1. WTi2Al (space group P42/mmc): r2SCAN-L unit cell volume 127.8 Å³, number of formula units Z 2, volume per atom 15.98 Å³
2. CsCaBr$_{2}$Cl (space group P4/mmm): r2SCAN+rVV10 unit cell volume (Z = 1) 172.2 Å³